Simulation summary

According to DFT-r2SCAN, tetragonal strontium aluminum bismuth oxide (Sr2AlBiO6) (I4/m) has a conventional cell volume of 251.3 Å³, a number of atoms in the cell of 20 and a volume per atom of 12.56 Å³. At the PET-OMat-S (machine-learned potential) level, hexagonal BaZrSe3 (P63/mmc) shows a conventional cell volume (10 atoms) of 290.3 Å³. At the HISS level, hexagonal La-Ni-Ga compound LaNi2Ga (P63/mmc) shows a conventional cell volume of 144.2 Å³ and a number of formula units Z of 2. At the DFT (LDA) level, hexagonal diamond silicon (P63/mmc) shows a conventional cell volume (4 atoms) of 79.37 Å³. According to r²SCAN+rVV10+SOC, cubic lead fluoride (PbF3) (Fm-3m) has a conventional cell volume of 718.9 Å³ and a number of atoms in the cell of 32. At the r²SCAN+rVV10 level, rhombohedral Cs6OBr4 (R-3c) shows a conventional cell volume (hexagonal axes) of 2739 Å³ and a number of atoms in the cell of 66. According to r²SCAN+rVV10, AgInTe2 (Pma2) has a conventional cell volume (16 atoms) of 537.1 Å³ and a volume per atom of 33.57 Å³. At the r²SCAN+rVV10 level, rhombohedral Cs2SnSbF (R3m) shows a conventional cell volume (hexagonal axes, 15 atoms) of 524.5 Å³ and a volume per atom of 34.97 Å³. At the DFT-r2SCAN level, SrHfO3 (R-3) shows a conventional cell volume (hexagonal axes, 30 atoms) of 443.8 Å³ and a volume per atom of 14.79 Å³. According to DFT-r2SCAN, Li4NiFe3O8 (C2) has a conventional cell volume (Z = 2) of 279.0 Å³. According to DFT-PBE, hexagonal Li-Sr-Fe compound Li2SrFe2 (P63/mmc) has a conventional cell volume (30 atoms) of 575.4 Å³. At the r²SCAN+rVV10 level, cubic zirconium molybdenum nitride (Zr7MoN8) (Fm-3m) shows a conventional cell volume of 751.4 Å³ and a number of formula units Z of 4. At the DFT-r2SCAN level, cubic rhodium hexafluoride (RhF6) (Im-3m) shows a conventional cell volume of 259.1 Å³ and a number of atoms in the cell of 14. At the DFT-r2SCAN level, HfOS (P213) shows a conventional cell volume (12 atoms) of 182.9 Å³ and a volume per atom of 15.24 Å³. According to DFT-r2SCAN, monoclinic AlGa3GeO8 (Cm) has a conventional cell volume of 274.3 Å³ and a number of atoms in the cell of 26. At the MACE-MPA-0 (machine-learned potential) level, cubic AlB3N4 (P-43m) shows a conventional cell volume of 56.41 Å³ and a number of atoms in the cell of 8. According to BEEF-vdW, orthorhombic K2GeClBr3 (Immm) has a conventional cell volume (14 atoms) of 496.6 Å³. According to DFT-PBE, KYCr2O6 (P-6m2) has a conventional cell volume of 117.9 Å³ and a number of atoms in the cell of 10. At the CHGNet 0.3.0 (machine-learned potential) level, trigonal WTi3CN3 (P3m1) shows a conventional cell volume (Z = 1) of 80.98 Å³. According to vdW-DF-cx, cubic Nb-Ir-Pt compound Nb6IrPt (Pm-3) has a conventional cell volume of 135.3 Å³ and a number of formula units Z of 1. According to DFT-PBEsol, tetragonal zirconium titanium tantalum silicide (ZrTi3Ta4Si4) (I4mm) has a conventional cell volume of 399.0 Å³ and a number of formula units Z of 2. According to DFT (LDA), tetradymite-type Bi2Se2Te has a conventional cell volume (hexagonal axes, 15 atoms) of 435.7 Å³. According to DFT-PBE, orthorhombic calcium tin titanium oxide (CaSnTi2O6) (Amm2) has a conventional cell volume (Z = 2) of 265.9 Å³. At the DFT-PBEsol level, rhombohedral calcium silver antimonide (CaAg4Sb2) (R-3m) shows a conventional cell volume (hexagonal axes, 21 atoms) of 447.6 Å³. According to DFT-r2SCAN, tetragonal V-W-Rh compound V2WRh (P4/mmm) has a conventional cell volume (4 atoms) of 56.06 Å³ and a volume per atom of 14.02 Å³. According to EAM (force field), orthorhombic titanium (Ti) (Cmcm) has a conventional cell volume of 71.47 Å³, a number of atoms in the cell of 4 and a volume per atom of 17.87 Å³. At the PET-OMat-S (machine-learned potential) level, tetragonal Sn-Au compound SnAu3 (I4/mmm) shows a conventional cell volume of 156.6 Å³, a number of atoms in the cell of 8 and a volume per atom of 19.58 Å³. At the DFT-r2SCAN level, triclinic RuB4S4 (P1) shows a conventional cell volume of 108.3 Å³ and a number of atoms in the cell of 9. According to PET-OMAD-S (machine-learned potential), orthorhombic B5N3As2 (Amm2) has a conventional cell volume of 221.2 Å³, a number of atoms in the cell of 20 and a volume per atom of 11.06 Å³. According to MACE-MPA-0 (machine-learned potential), hexagonal Ti-Ir-Ni-Zn compound Ti3Ir2NiZn3 (P-62m) has a conventional cell volume (9 atoms) of 131.4 Å³. According to r²SCAN+rVV10, monoclinic RbW2SbO8 (Cc) has a conventional cell volume (Z = 4) of 668.6 Å³. At the DFT-PBEsol level, monoclinic Al4N3P (Cm) shows a conventional cell volume (16 atoms) of 201.6 Å³.